HSE06 gives tetragonal Pb2TiSnO6 (space group P4/mmm) a G_VRH of 96.97 GPa, a polycrystalline Young's modulus (Hill) of 247.4 GPa, an elastic stiffness c11 of 318.1 GPa, an elastic stiffness c12 of 118.3 GPa, an elastic stiffness c13 of 119.5 GPa and an elastic stiffness c33 of 302.4 GPa.

DD-RSH-CAM predicts that Te on Sb's site in BaSb2B2O7 (space group R32) has an ε(0/+1) − Ev of 3.81 eV, an Ec − ε(0/+1) of 0.72 eV, an ε(−1/0) − Ev of 3.97 eV and an Ec − ε(−1/0) of 0.56 eV.

HSE06 gives trigonal NiGeF6 (space group P-31c) a magnitude of the largest Ni magnetic moment within atomic spheres of 1.78 μ_B.

HSE06 predicts that wurtzite InSb (space group P63mc) (at p = 1 GPa) (remark: doubtful: it includes the strain energy of another functional's geometry) has an enthalpy relative to the rock-salt phase of -170.0 meV atom⁻¹.

r2SCAN with HSE06 band edges gives a V_{O} center in monoclinic Pb2(SO4)F2 (space group C2/c) (Wyck. 8f, x/a = -0.01, y/b = 0.26, z/c = 0.61) (remark: further charges may be stable) an ε(0/+2) − Ev of 1.47 eV and an Ec − ε(0/+2) of 3.58 eV.

r2SCAN predicts that cubic YNi4Au (space group F-43m) has a rigidity modulus of 70.5 GPa, a Young's modulus E of 184 GPa, a Poisson ratio of 0.31, a density of 10.4 g/cm3, a bulk modulus B of 160 GPa and a universal elastic anisotropy (AU) of 0.05.

r2SCAN+rVV10 gives hexagonal BePo (space group P63mc) a conduction-band density-of-states effective mass of 2.2 m0, a Nc at 300 K of 8.4e+19 per cm³, an energy offset of the second conduction band from the first of 0.09 eV, a hole eff. mass of 0.52 m0, a mh* (DOS) of 0.84 m0 and an effective valence band density of states (300 K) of 1.9e+19 per cm³.

r2SCAN+rVV10 gives a-(SiO2)0.766(TiO2)0.17(Al2O3)0.064 (remark: a learned potential made the glass; this method failed its lab check; its conductivities tend to be low) a vibrational thermal conductivity at 100 K in the Allen–Feldman model of 0.458 W m-1 K-1, a vibrational thermal conductivity at 150 K in the Allen–Feldman model of 0.634 W m-1 K-1, a vibrational thermal conductivity at 200 K in the Allen–Feldman model of 0.755 W m-1 K-1, a vibrational thermal conductivity at 250 K in the Allen–Feldman model of 0.843 W m-1 K-1, a vibrational thermal conductivity at 400 K in the Allen–Feldman model of 0.999 W m-1 K-1 and a vibrational thermal conductivity at 500 K in the Allen–Feldman model of 1.06 W m-1 K-1.

r2SCAN+rVV10 gives rhombohedral Cs4CaCl6 (space group R-3c) an in-plane electron effective mass m*ab of 0.50 m0 and an effective mass of electrons along the crystallographic c axis of 0.48 m0.

r2SCAN gives orthorhombic Ag2AuSbS4 (space group Pmn21) an E_hull of 85 meV atom⁻¹, a cohesive energy per atom of 3.05 eV atom⁻¹, a density of 5.75 g/cm3 and an E_form (SOC) of -0.100 eV atom⁻¹.

r2SCAN predicts that tetragonal TaNb2As (space group I-4) has an average volume per atom of 17.3 A^3/atom.

r2SCAN gives tetragonal Ni4Rh (space group I4/m) a stiffness coefficient c11 of 341 GPa, a stiffness coefficient c12 of 152 GPa, a stiffness coefficient c13 of 183 GPa, a stiffness coefficient c33 of 309 GPa, a stiffness coefficient c44 of 141 GPa and a stiffness coefficient c66 of 113 GPa.

r2SCAN+rVV10 predicts that monoclinic K2Li2USe4 (space group C2/m) has an E_hull of 0.0 meV atom⁻¹, a cohesive energy per atom of 3.98 eV atom⁻¹, a density of 4.61 g/cm3 and an E_form (SOC) of -1.546 eV atom⁻¹.

r2SCAN+rVV10 gives monoclinic CsHg5Cl11 (space group C2/m) a 1D u_rms(Cs) at 298 K of 0.182 Å, a 1D u_rms(Hg) at 298 K of 0.176 Å and a 1D u_rms(Cl) at 298 K of 0.174 Å.

r2SCAN gives tetragonal LiNdTiO4 (space group P4/nmm) (at T = 600 K) a percentage ratio of third-order to harmonic forces under classical thermal sampling of 20, a percentage contribution of four-phonon processes to the scattering of heat-carrying phonons of 20 and a 100 × κC/(κP + κC) of 30.

r2SCAN predicts that trigonal Co2GaGe2 (space group P-3m1) has a rigidity modulus of 65.0 GPa, a Young's modulus E of 171 GPa, a Poisson ratio of 0.31, a density of 8.23 g/cm3, a bulk modulus B of 150 GPa and a universal elastic anisotropy (AU) of 0.41.